{"formula": "monoclinic MnZn5", "sg": "Cm", "xc": "DFT (r2SCAN)", "energy above the convex hull [meV per atom]": 33, "cohesive energy (E_coh) [eV atom⁻¹]": 1.80, "density of states at the Fermi energy [per eV per atom]": 0.36, "unenhanced Sommerfeld coefficient γ [mJ/(mol K²)]": 5.04, "density [g/cm^3]": 7.50}
{"formula": "rhombohedral Ca3Pd2Ga7", "sg": "R-3m", "xc": "DFT (r2SCAN)", "energy above the convex hull [meV per atom]": 78, "cohesive energy (E_coh) [eV atom⁻¹]": 3.44, "density of states at the Fermi energy [per eV per atom]": 0.46, "unenhanced Sommerfeld coefficient γ [mJ/(mol K²)]": 13.0, "density [g/cm^3]": 5.97}
{"formula": "rhombohedral Mg4Ag", "sg": "R-3m", "xc": "DFT (r2SCAN)", "energy above the convex hull [meV per atom]": 96, "cohesive energy (E_coh) [eV atom⁻¹]": 1.96, "density of states at the Fermi energy [per eV per atom]": 0.39, "unenhanced Sommerfeld coefficient γ [mJ/(mol K²)]": 4.55, "density [g/cm^3]": 3.24}
{"formula": "orthorhombic Sr6Mn3RuO14", "sg": "Amm2", "xc": "r2SCAN+U", "energy above the convex hull [meV per atom]": 4, "density of states at the Fermi energy [per eV per atom]": 0.08, "unenhanced Sommerfeld coefficient γ [mJ/(mol K²)]": 4.6, "density [g/cm^3]": 5.60}
{"formula": "monoclinic NiPt2", "sg": "C2/m", "xc": "DFT (r2SCAN)", "energy above the convex hull [meV per atom]": 30, "cohesive energy (E_coh) [eV atom⁻¹]": 5.43, "density of states at the Fermi energy [per eV per atom]": 0.75, "unenhanced Sommerfeld coefficient γ [mJ/(mol K²)]": 5.28, "density [g/cm^3]": 17.74, "E_form (SOC) [eV atom⁻¹]": -0.081}
{"formula": "hexagonal Ca3In4Ge2", "sg": "P-62m", "xc": "DFT (r2SCAN)", "energy above the convex hull [meV per atom]": 42, "cohesive energy (E_coh) [eV atom⁻¹]": 3.16, "density of states at the Fermi energy [per eV per atom]": 0.38, "unenhanced Sommerfeld coefficient γ [mJ/(mol K²)]": 8.01, "density [g/cm^3]": 5.29}
{"formula": "Hf5ZrC4", "sg": "C2/m", "xc": "DFT (r2SCAN)", "energy above the convex hull [meV per atom]": 76, "cohesive energy (E_coh) [eV atom⁻¹]": 7.64, "density of states at the Fermi energy [per eV per atom]": 0.58, "unenhanced Sommerfeld coefficient γ [mJ/(mol K²)]": 13.7, "density [g/cm^3]": 11.4, "E_form (SOC) [eV atom⁻¹]": -0.848}
{"formula": "cubic CaMg7", "sg": "Fm-3m", "xc": "DFT (r2SCAN)", "energy above the convex hull [meV per atom]": 92, "cohesive energy (E_coh) [eV atom⁻¹]": 1.71, "density of states at the Fermi energy [per eV per atom]": 0.55, "unenhanced Sommerfeld coefficient γ [mJ/(mol K²)]": 10.32, "density [g/cm^3]": 1.74}
{"formula": "CaEu2NbO6", "sg": "P21/c", "xc": "DFT (r2SCAN)", "energy above the convex hull [meV per atom]": 0.0, "cohesive energy (E_coh) [eV atom⁻¹]": 6.27, "density of states at the Fermi energy [per eV per atom]": 1.04, "unenhanced Sommerfeld coefficient γ [mJ/(mol K²)]": 24.5, "density [g/cm^3]": 6.49}
{"formula": "orthorhombic CrFe5Rh6", "sg": "Immm", "xc": "DFT (r2SCAN)", "energy above the convex hull [meV per atom]": 15, "cohesive energy (E_coh) [eV atom⁻¹]": 5.16, "density of states at the Fermi energy [per eV per atom]": 0.49, "unenhanced Sommerfeld coefficient γ [mJ/(mol K²)]": 13.9, "density [g/cm^3]": 9.72}
{"formula": "tetragonal Mg12RhIn3", "sg": "P4/mmm", "xc": "DFT (r2SCAN)", "energy above the convex hull [meV per atom]": 40, "cohesive energy (E_coh) [eV atom⁻¹]": 2.21, "density of states at the Fermi energy [per eV per atom]": 0.41, "unenhanced Sommerfeld coefficient γ [mJ/(mol K²)]": 15.5, "density [g/cm^3]": 3.66}
{"formula": "trigonal Pd2Au7", "sg": "P-31m", "xc": "DFT (r2SCAN)", "energy above the convex hull [meV per atom]": 21, "cohesive energy (E_coh) [eV atom⁻¹]": 3.64, "density of states at the Fermi energy [per eV per atom]": 0.31, "unenhanced Sommerfeld coefficient γ [mJ/(mol K²)]": 6.57, "density [g/cm^3]": 17.37, "E_form (SOC) [eV atom⁻¹]": -0.069}